{"formula": "Cu3AuS2", "sg": "R-3m", "xc": "r2SCAN", "ΔE_hull [meV per atom]": 99, "cohesive energy [eV atom⁻¹]": 3.63, "crystallographic density Dx [g/cm3]": 5.99, "energy of formation including the spin-orbit interaction [eV atom⁻¹]": -0.117}
{"formula": "(001) monoclinic TaS5 surface", "sg": "P2_1/m", "case": "2 S termination above S", "xc": "r2SCAN+rVV10", "E_surf [J m-2]": 0.15}
{"formula": "Cu2O", "sg": "C2/m", "xc": "r2SCAN+U", "bulk elastic modulus [GPa]": 57, "experiment": "Cu2O (Pn-3m): bulk modulus 111.96 GPa (298 K, adiabatic)"}
{"formula": "orthorhombic AgZn2Al3", "sg": "Cmc2_1", "xc": "r2SCAN", "ωp [eV]": 5.65, "root mean square (RMS) electron velocity on the Fermi surface [×10⁵ m/s]": 10.1, "ρ0λ product [×10⁻¹⁶ Ω m²]": 16.4, "ħω_p,min [eV]": 4.35, "maximum Drude plasma frequency [eV]": 7.07, "resistivity–mean free path product along the best axis [×10⁻¹⁶ Ω m²]": 11.1}
{"formula": "Ni5InSe", "sg": "P4/mmm", "xc": "r2SCAN", "remark": "metallic, and in good metals electrons carry most of the heat", "bulk modulus divided by modulus of rigidity": 3.28, "compressional wave velocity [km s⁻¹]": 5.08, "shear wave velocity [km s⁻¹]": 2.37, "average speed of sound [km s⁻¹]": 2.66, "T_Debye [K]": 338, "κph,min [W/m·K]": 0.99}
{"formula": "trigonal Ca2LaGa6", "sg": "P-31m", "case": "Vac_Ga^{×} defect, supercell size: 54 atoms", "xc": "PBEsol", "density of states N(E) averaged over approximately EF ± 0.4 eV [states/eV per atom]": 0.539}
{"formula": "rhombohedral Al3O3N", "sg": "R-3m", "xc": "r2SCAN", "vibrational free energy at 50 K [meV per atom]": 93, "vibrational free energy at 100 K [meV per atom]": 93, "vibrational free energy at 200 K [meV per atom]": 90, "vibrational free energy at 298 K [meV per atom]": 82, "vibrational free energy at 600 K [meV per atom]": 27, "vibrational free energy at 1000 K [meV per atom]": -98}
{"formula": "tetragonal YAgAl3", "sg": "I4mm", "xc": "r2SCAN", "modulus of rigidity [GPa]": 46.6, "Young's modulus of elasticity [GPa]": 119, "Poisson coefficient": 0.28, "crystallographic density Dx [g/cm3]": 4.71, "bulk modulus B [GPa]": 88.7, "universal anisotropy index A^U": 0.30}
{"formula": "orthorhombic Cs2Pd3Se4", "sg": "Fmmm", "xc": "HSE06+SOC", "Seebeck coefficient Sa of the undoped material at 900 K [μV K⁻¹]": -148, "intrinsic Seebeck coefficient along the b axis at 900 K [μV K⁻¹]": 147, "c-axis Seebeck coefficient αc (undoped, T = 900 K) [μV K⁻¹]": -1043}
{"formula": "NaCu2ZrCl8", "sg": "P-1", "xc": "r2SCAN+U+rVV10", "local magnetic moment on Cu [μ_B]": 0.33}
{"formula": "tetragonal ScHfRuAl", "sg": "P4mm", "xc": "r2SCAN", "ωp [eV]": 2.29, "root mean square (RMS) electron velocity on the Fermi surface [×10⁵ m/s]": 3.22, "ρ0λ product [×10⁻¹⁶ Ω m²]": 36.0, "ħω_p,min [eV]": 1.95, "maximum Drude plasma frequency [eV]": 2.85, "resistivity–mean free path product along the best axis [×10⁻¹⁶ Ω m²]": 23.2}
{"formula": "orthorhombic LiGe2N3", "sg": "Cmc2_1", "xc": "r2SCAN", "na": 2.219, "index of refraction for b-polarized light": 2.156, "nc": 2.206}
{"formula": "hexagonal La3CuSnSe7", "sg": "P6_3", "case": "Cu_La defect", "xc": "HSE06", "remark": "further charges may be stable", "(0/-) acceptor level above the valence band [eV]": 0.18, "(0/-) acceptor level below the conduction band [eV]": 2.00, "(-/2-) double acceptor level above the valence band [eV]": 0.72, "(-/2-) double acceptor level below the conduction band [eV]": 1.46}
{"formula": "rhombohedral ZnIn2TiO6", "sg": "R3", "case": "Vac_O^{×} defect (3-fold site), supercell size: 40 atoms", "xc": "DD-RSH-CAM", "calculated largest energy gap near the Fermi level [eV]": 3.402, "calculated energy of the lowest unoccupied state relative to the highest occupied state [eV]": 3.402}
{"formula": "orthorhombic ordered In0.125Ga0.75Al0.125", "sg": "Amm2", "xc": "r2SCAN", "reflectance at a wavelength of 450 nm [%]": 91, "reflectance at a wavelength of 550 nm [%]": 91, "reflectance at a wavelength of 633 nm [%]": 90, "reflectance at a wavelength of 650 nm [%]": 90}
{"formula": "tetragonal ordered AlSb0.5As0.5", "sg": "I-42d", "xc": "r2SCAN+rVV10 and r2SCAN", "remark": "signs depend on the cell's orientation", "piezoelectric strain tensor component d14 [pC/N]": 1.5, "piezoelectric strain tensor component d36 [pC/N]": 1.6}